Calculated properties

Formula, Space group, expt., Functional, Remark, Result
rhombohedral ordered RaTe0.5S0.5, #166, -, r²SCAN+rVV10, -, ΔE_hull 28 meV atom⁻¹; cohesion energy 4.35 eV atom⁻¹; ρ_calc 6.20 g cm⁻³; formation energy E_f calculated with spin–orbit coupling (SOC) -2.111 eV atom⁻¹
rhombohedral Na4Sc3NpSe8, #166, -, r²SCAN, -, ΔE_hull 18 meV atom⁻¹; cohesion energy 4.37 eV atom⁻¹; ρ_calc 4.72 g cm⁻³; formation energy E_f calculated with spin–orbit coupling (SOC) -1.797 eV atom⁻¹
monoclinic Zn3GeTe2F6, #5, -, r²SCAN, -, ΔE_hull 44 meV atom⁻¹; cohesion energy 3.42 eV atom⁻¹; ρ_calc 5.19 g cm⁻³; formation energy E_f calculated with spin–orbit coupling (SOC) -1.910 eV atom⁻¹
orthorhombic In3PS3, #31, In3PS3 (cubic): density 4.99 g/cm³, r²SCAN+rVV10, -, ΔE_hull 59 meV atom⁻¹; cohesion energy 3.55 eV atom⁻¹; ρ_calc 4.27 g cm⁻³
rhombohedral AcBeH5, #167, -, r²SCAN, -, ΔE_hull 0.0 meV atom⁻¹; cohesion energy 3.20 eV atom⁻¹; ρ_calc 5.81 g cm⁻³; formation energy E_f calculated with spin–orbit coupling (SOC) -0.478 eV atom⁻¹
tetragonal La2YbSe4, #122, -, r²SCAN+rVV10, -, ΔE_hull 2 meV atom⁻¹; cohesion energy 5.41 eV atom⁻¹; ρ_calc 7.06 g cm⁻³; formation energy E_f calculated with spin–orbit coupling (SOC) -2.327 eV atom⁻¹
monoclinic Li4(OH)3I, #11, -, r²SCAN, -, ΔE_hull 0.0 meV atom⁻¹; cohesion energy 3.72 eV atom⁻¹; ρ_calc 2.32 g cm⁻³; formation energy E_f calculated with spin–orbit coupling (SOC) -1.619 eV atom⁻¹
orthorhombic Ho3InS6, #58, -, r²SCAN, 4f levels left out, ΔE_hull 14 meV atom⁻¹; ρ_calc 6.33 g cm⁻³
orthorhombic MgPt3O6, #65, -, r²SCAN, -, ΔE_hull 0.0 meV atom⁻¹; cohesion energy 4.71 eV atom⁻¹; ρ_calc 10.46 g cm⁻³; formation energy E_f calculated with spin–orbit coupling (SOC) -1.146 eV atom⁻¹
K3Na2NpO6, C2/m, -, r²SCAN, -, ΔE_hull 8 meV atom⁻¹; cohesion energy 4.41 eV atom⁻¹; ρ_calc 4.44 g cm⁻³; formation energy E_f calculated with spin–orbit coupling (SOC) -2.269 eV atom⁻¹
cubic K2NaGdF6, #225, -, r²SCAN, -, ΔE_hull 71 meV atom⁻¹; cohesion energy 4.70 eV atom⁻¹; ρ_calc 3.61 g cm⁻³
triclinic SrV3(BO3)4, #1, -, r²SCAN+U, -, ΔE_hull 43 meV atom⁻¹; ρ_calc 3.90 g cm⁻³
orthorhombic Ag2FeSnSe4, #31, "Ag2FeSnSe4 (phase not stated): formation enthalpy -251.8 kJ/mol (298 K, EMF of galvanic cells)", r²SCAN+rVV10, -, ΔE_hull 46 meV atom⁻¹; cohesion energy 3.47 eV atom⁻¹; ρ_calc 5.67 g cm⁻³; formation energy E_f calculated with spin–orbit coupling (SOC) -0.279 eV atom⁻¹
monoclinic Na3CeSc2S6, #12, -, r²SCAN, -, ΔE_hull 24 meV atom⁻¹; cohesion energy 4.77 eV atom⁻¹; ρ_calc 3.13 g cm⁻³
rhombohedral CsLi2ScI6, #148, -, r²SCAN+rVV10, -, ΔE_hull 41 meV atom⁻¹; cohesion energy 3.16 eV atom⁻¹; ρ_calc 3.78 g cm⁻³; formation energy E_f calculated with spin–orbit coupling (SOC) -1.446 eV atom⁻¹
monoclinic C8H7Cl2NO, #14, -, r²SCAN+rVV10, -, ΔE_hull 263 meV atom⁻¹; cohesion energy 4.86 eV atom⁻¹; ρ_calc 1.67 g cm⁻³
Cs2KSn2Br7, I4/mmm, -, r²SCAN+rVV10, -, ΔE_hull 53 meV atom⁻¹; cohesion energy 3.06 eV atom⁻¹; ρ_calc 3.80 g cm⁻³; formation energy E_f calculated with spin–orbit coupling (SOC) -1.401 eV atom⁻¹
monoclinic SrAsH, #11, -, r²SCAN, -, ΔE_hull 0.0 meV atom⁻¹; cohesion energy 3.21 eV atom⁻¹; ρ_calc 4.04 g cm⁻³
rhombohedral Cs4AcU3Se8, #166, -, r²SCAN+rVV10, -, ΔE_hull 9 meV atom⁻¹; cohesion energy 4.65 eV atom⁻¹; ρ_calc 6.19 g cm⁻³; formation energy E_f calculated with spin–orbit coupling (SOC) -1.710 eV atom⁻¹
monoclinic C16H12O3, #4, -, r²SCAN+rVV10, -, ΔE_hull 216 meV atom⁻¹; cohesion energy 5.31 eV atom⁻¹; ρ_calc 1.47 g cm⁻³
monoclinic FeAl2Cl8, #12, -, r²SCAN+U+rVV10, -, ΔE_hull 27 meV atom⁻¹; ρ_calc 2.35 g cm⁻³
orthorhombic CuHgPdO4, #74, -, r²SCAN, -, ΔE_hull 20 meV atom⁻¹; cohesion energy 3.37 eV atom⁻¹; ρ_calc 8.38 g cm⁻³; formation energy E_f calculated with spin–orbit coupling (SOC) -0.543 eV atom⁻¹
trigonal SiPF, #156, -, r²SCAN+rVV10, -, ΔE_hull 81 meV atom⁻¹; cohesion energy 4.52 eV atom⁻¹; ρ_calc 2.26 g cm⁻³
triclinic C20H17N3O3, #1, -, r²SCAN+rVV10, -, ΔE_hull 275 meV atom⁻¹; cohesion energy 5.11 eV atom⁻¹; ρ_calc 1.43 g cm⁻³